Calculated properties

Compound & Symmetry & Functional & Result \\
\hline
tetragonal CuGa3As2Se2 & P-4m2, no. 115 & HSE06 & volume of the unit cell 180.5 Å³; number of atoms in the cell 8 \\
YNi2P2 & P4/nmm & r²SCAN & volume of the unit cell 141.6 Å³; number of formula units Z 2; volume per atom 14.16 Å³ \\
orthorhombic Be2Al5Si2As9 & C2221, no. 20 & HSE06 & unit-cell volume (72 atoms) 1522 Å³; volume per atom 21.14 Å³ \\
orthorhombic KTaSeF4 & Cmc21, no. 36 & r2SCAN+rVV10 & unit cell volume (Z = 4) 530.9 Å³; volume per atom 18.96 Å³ \\
Bi2Sb2Te3Se3 & R3m & r2SCAN+rVV10 & unit cell volume (hexagonal axes) 930.0 Å³; number of atoms in the cell 30 \\
cubic Rb3YCl6 & Fm-3m, no. 225 & r2SCAN+rVV10 & unit-cell volume (Z = 4) 1432 Å³; volume per atom 35.80 Å³ \\
trigonal HgZn5Se2Te4 & P3m1, no. 156 & PBEsol & unit cell volume 325.2 Å³; number of formula units Z 1 \\
SrSnP & P4/nmm & optB86b-vdW & unit-cell volume 169.4 Å³; number of formula units Z 2; volume per atom 28.24 Å³ \\
Cs2AuVS4 & Fddd & r2SCAN+rVV10 & cell volume V (Z = 8) 1876 Å³ \\
M′-type neodymium tantalate & - & r²SCAN & unit cell volume (12 atoms) 159.0 Å³; volume per atom 13.25 Å³ \\
orthorhombic YNiSn2 & Cmcm, no. 63 & SG4 & cell volume 342.1 Å³; number of formula units Z 4 \\
tetragonal LiMnAs & P4/nmm, no. 129 & PBEsol & cell volume V 85.93 Å³; number of formula units Z 2 \\
orthorhombic barium monogermanide & Cmcm, no. 63 & r2SCAN+rVV10 & unit cell volume 259.4 Å³; number of atoms in the cell 8 \\
RbMoF6 & R-3 & HSE03 & unit-cell volume (hexagonal axes, Z = 3) 425.9 Å³ \\
tetragonal BaHfSn2O6 & P4mm, no. 99 & r²SCAN & unit-cell volume (Z = 1) 141.3 Å³ \\
monoclinic KZr5S8 & C2/m, no. 12 & r²SCAN & cell volume V 619.9 Å³; number of formula units Z 2; volume per atom 22.14 Å³ \\
orthorhombic Ir2Pb & Pnma, no. 62 & LDA & unit cell volume 200.5 Å³; number of atoms in the cell 12 \\
CoPSe & Pbca & r2SCAN+rVV10 & cell volume (24 atoms) 349.8 Å³ \\
rhombohedral Y2CBr2 & R-3m, no. 166 & LDA & volume of the unit cell (hexagonal axes, Z = 3) 332.4 Å³; volume per atom 22.16 Å³ \\
W2NiCu & I-4m2 & r²SCAN & unit cell volume 108.6 Å³; number of formula units Z 2 \\
CuAlMo2S8 & P2 & r²SCAN & conventional cell volume 211.4 Å³; number of atoms in the cell 12 \\
orthorhombic germanium difluoride & P212121, no. 19 & LDA & conventional cell volume 168.8 Å³; number of formula units Z 4 \\
tetragonal HfRh2Ga & I4/mmm, no. 139 & HSE06 & unit cell volume (Z = 2) 122.4 Å³; volume per atom 15.30 Å³ \\
monoclinic Ni8Ga2Si & C2/m, no. 12 & r²SCAN & unit cell volume (Z = 2) 241.1 Å³ \\
orthorhombic SrCdPCl & Pmm2, no. 25 & PBE & cell volume 109.0 Å³; number of atoms in the cell 4 \\
orthorhombic Ba4Pd2TeS & Imma, no. 74 & PET-OMAD-S+D3(BJ) (machine-learned potential) & volume of the conventional unit cell 1082 Å³; number of atoms in the cell 32 \\
tetragonal Li3Cl2I & I4/mmm, no. 139 & PET-OMat-S (machine-learned potential) & conventional cell volume 252.3 Å³; number of formula units Z 2 \\
La2ZrO2 & I4/mmm & r²SCAN & volume of the unit cell (Z = 2) 258.7 Å³; volume per atom 25.87 Å³ \\
tetragonal PdPt4S5 & P42/m, no. 84 & r²SCAN & volume of the conventional unit cell (20 atoms) 374.2 Å³ \\
rocksalt strontium selenide & - & PET-OMat-S (machine-learned potential) & cell volume (8 atoms) 250.6 Å³ \\
monoclinic Si4PN3 & C2/m, no. 12 & HSE06 & cell volume V 451.4 Å³; number of atoms in the cell 32 \\
tetragonal Zn2SSe & P-4m2, no. 115 & PBE & unit cell volume (4 atoms) 89.73 Å³; volume per atom 22.43 Å³ \\